{"formula": "marcasite-type ruthenium diantimonide", "xc": "r2SCAN", "remark": "without LO-TO splitting", "top optical phonon [cm-1]": 243}
{"formula": "SrCu(SeO3)2", "sg": "No. 15", "xc": "r2SCAN", "mean on site force constant (Sr) [N/m]": 93, "mean on site force constant (Cu) [N/m]": 231, "mean on site force constant (Se) [N/m]": 560, "mean on site force constant (O) [N/m]": 229}
{"formula": "Fe3Ni8", "sg": "No. 12", "xc": "r2SCAN with spin–orbit coupling", "spin magnetisation [T]": 1.40}
{"formula": "a-B13.9Al10.9Si9.4Ti3.4O62.5", "xc": "r2SCAN+rVV10", "remark": "a learned potential made the glass", "density [g/cm³]": 2.377, "Young's modulus [GPa]": 62.714, "mean coordination of the cations": 3.860, "mean bond length [Å]": 1.638, "formation energy [eV/atom]": -2.878}
{"formula": "LiIn4Cl5", "sg": "I4/m", "xc": "r2SCAN+rVV10 shifted to the HSE06 gap", "theoretical onset above band gap [eV]": 0.07, "onset of direct absorption at 10 per μm [eV]": 3.14, "direct absorption at 589 nm [per μm]": 0.00, "efficiency of an ideal solar cell 0.5 μm thick by direct absorption [%]": 12.5}
{"formula": "gallium nitride (GaN)", "case": "carbon–aluminum complex (C_Ga–Al_Ga)", "xc": "HSE06", "transition level above valence band (+2/+1) [eV]": 0.20, "transition level below conduction band (+2/+1) [eV]": 3.00}
{"formula": "Sr2Pd5Cu2Sb", "sg": "No. 127", "xc": "r2SCAN", "reflectance (450 nm) [%]": 51, "reflectance (550 nm) [%]": 55, "reflectance (633 nm) [%]": 56, "reflectance (650 nm) [%]": 56}
{"formula": "Ca2IrZn3", "sg": "P63/mmc", "xc": "r2SCAN", "field gradient Vzz (Ca) [×10²¹ V/m²]": 1.46, "field gradient's asymmetry (Ca)": 0.00, "quadrupole coupling size (Ca) [MHz]": 1.44, "highest NQR line (Ca) [MHz]": 0.308, "field gradient Vzz (Zn) [×10²¹ V/m²]": 4.70, "field gradient's asymmetry (Zn)": 0.93}
{"formula": "MgPTe3", "sg": "C2/m", "case": "electrons", "xc": "r2SCAN with spin–orbit coupling", "remark": "The undoped crystal's own electrons and holes change the coefficient by 10 μV/K or more up to 10¹⁸ per cm³ at 900 K, and the second set's often at heavier doping and lower temperature too. Those values hang on the gap, and on giving electrons and holes the same relaxation time. r2SCAN usually makes a gap too narrow. HSE06 gives these bands a gap of 1.44 eV", "Seebeck coefficient at 600 K (doping 1e+18 per cm³) [μV/K]": -592, "Seebeck coefficient at 600 K (doping 1e+19 per cm³) [μV/K]": -395, "Seebeck coefficient at 600 K (doping 1e+20 per cm³) [μV/K]": -214, "Seebeck coefficient at 600 K (doping 1e+21 per cm³) [μV/K]": -80}
{"formula": "La12AlGe8Si3", "sg": "No. 38", "case": "(001) facet", "xc": "RPBE", "adsorption energy of N by RPBE [eV]": -1.16}
{"formula": "Ca8AuZn2", "sg": "No. 12", "xc": "r2SCAN", "electrons per atom (filled shells, Au 5d)": 9.8, "band centre from the Fermi level (filled shells, Au 5d) [eV]": -4.62, "electrons per atom (filled shells, Zn 3d)": 10, "band centre from the Fermi level (filled shells, Zn 3d) [eV]": -7.02}
{"formula": "CdGaSbTe", "sg": "No. 160", "case": "+1.5% equibiaxial strain in (0001)", "xc": "r2SCAN", "energy relative to the unstrained cell [meV/atom]": 3.952, "mean in-plane stress, positive in tension [GPa]": 1.295}
{"formula": "La5BiS4", "sg": "I4/mmm", "xc": "r2SCAN+rVV10", "mean Bader basin volume (La) [Å³]": 23.4, "mean Bader basin volume (Bi) [Å³]": 39.2, "mean Bader basin volume (S) [Å³]": 30.0}
{"formula": "Ga2AlAs2Bi", "sg": "No. 156", "case": "cell parameters taken from Ga2AlAs2Sb", "xc": "MS2", "theoretical band gap [eV]": 0.0}
{"formula": "FrInO2", "sg": "No. 122", "xc": "r2SCAN", "volume [Å³/atom]": 22}
{"formula": "CaTe2O5", "sg": "No. 14", "case": "vacant tellurium site, site 4e, (x, y, z) = (0.26, 0.68, 0.22), μ limit with the lowest defect E_form", "xc": "r2SCAN with HSE06 band edges", "formation energy with Fermi level at valence band top (charge +3) [eV]": 1.51, "formation energy with Fermi level at valence band top (charge +1) [eV]": 2.95, "formation energy with Fermi level at valence band top (charge 0) [eV]": 4.09, "formation energy with Fermi level at valence band top (charge -1) [eV]": 6.28, "formation energy with Fermi level at valence band top (charge -3) [eV]": 10.94, "formation energy with Fermi level at valence band top (charge -4) [eV]": 13.53}
{"formula": "fluorine (F)", "sg": "No. 64", "case": "under an applied pressure of 1 GPa", "xc": "HSE06+D3", "theoretical band gap [eV]": 6.4}
{"formula": "MnFe4SiB2", "sg": "I4/mcm", "xc": "r2SCAN", "electrons per atom (filled shells, B 2p)": 2.8, "band centre from the Fermi level (filled shells, B 2p) [eV]": -4.90}
{"formula": "HfMnGa2", "sg": "No. 123", "xc": "r2SCAN", "resistivity times mean free path along worst axis [×10⁻¹⁶ Ω m²]": 22.0}
{"formula": "AuNpO5", "sg": "No. 12", "xc": "r2SCAN", "electron density of states mass [m_e]": 8.4, "effective density of conduction states at 300 K [per cm³]": 6.1e+20, "distance to the next conduction band [eV]": 0.02, "hole mass [m_e]": 1.4, "hole density of states mass [m_e]": 4.4, "effective density of valence states at 300 K [per cm³]": 2.3e+20}
{"formula": "LiCdPO4", "sg": "Pnma", "xc": "r2SCAN shifted to the HSE06 gap", "onset of direct absorption at 1 per μm [eV]": 6.20, "theoretical onset above band gap [eV]": 0.98, "onset of direct absorption at 10 per μm [eV]": 6.99, "direct absorption at 589 nm [per μm]": 0.00, "efficiency of an ideal solar cell 0.5 μm thick by direct absorption [%]": 0.0}
{"formula": "Ti2Se", "sg": "P63/mmc", "xc": "r2SCAN", "energy of formation [eV/atom]": -0.8}
{"formula": "ZrAg2In4", "sg": "No. 123", "xc": "optB88-vdW", "theoretical band gap [eV]": 0.0}
{"formula": "MgAsS3", "sg": "No. 12", "xc": "HSE06", "theoretical band gap [eV]": 3.2}
{"formula": "AgAu3Sn4Sb4", "sg": "No. 215", "xc": "PBEsol", "bulk modulus [GPa]": 74}
{"formula": "Zr6AlCrO2", "sg": "No. 38", "xc": "r2SCAN", "theoretical band gap [eV]": 0.0}
{"formula": "silver antimony selenide (AgSbSe2)", "sg": "No. 15", "xc": "r2SCAN+rVV10", "mean Bader charge (Ag) [e]": 0.36, "mean Bader charge (Sb) [e]": 0.96, "mean Bader charge (Se) [e]": -0.66}
{"formula": "ScAm2TaO7", "sg": "Imma", "xc": "r2SCAN", "volume [Å³/atom]": 13}
{"formula": "ZrZnGa2", "sg": "No. 123", "xc": "PBEsol", "density of states within about 0.2 eV of the Fermi level [states/eV per atom]": 0.258, "mean Fermi velocity [10⁵ m/s]": 8.495, "shear modulus (Hill average) [GPa]": 72.15, "Young's modulus (Hill average) [GPa]": 178.7, "elastic constant C11 [GPa]": 201.9, "elastic constant C12 [GPa]": 67.16}
{"formula": "AgAuTeSe3", "sg": "No. 11", "case": "electron carriers", "xc": "r2SCAN with spin–orbit coupling", "remark": "The undoped crystal's own electrons and holes change the coefficient by 10 μV/K or more up to 10¹⁹ per cm³ at 300 K, up to 10²⁰ at 600 K and up to 10²⁰ at 900 K, and the second set's often at heavier doping and lower temperature too. Those values, of which some even have their sign reversed, hang on the overlap, and on giving electrons and holes the same relaxation time. r2SCAN can close a real gap. HSE06 gives these bands a gap of 0.28 eV", "highest power factor over relaxation time (with a coefficient of at least 100 microvolt per K, 600 K) [×10¹⁰ W/(m K² s)]": 24}
{"formula": "Ag2HPS4", "sg": "P1", "case": "Ge substituting for P, 1 in 4", "xc": "AM05", "remark": "doubtful: it includes the strain energy of another functional's geometry", "substitution energy [eV]": 0.4}
{"formula": "InScGaAl2N5", "sg": "No. 8", "xc": "r2SCAN", "energy of formation [eV/atom]": -1.1}